DFT results

When NaZnP in P6₃/mmc, #194 (carriers: holes) is calculated with a calculation of masses (PBEsol's bands fitted to HSE06's, with spin-orbit coupling), the assured p-type complexity factor at the HSE06 level is 2 and the minimum same-k energy spacing between the topmost valence band and the next near the valence band maximum in HSE06 is 0.00 eV.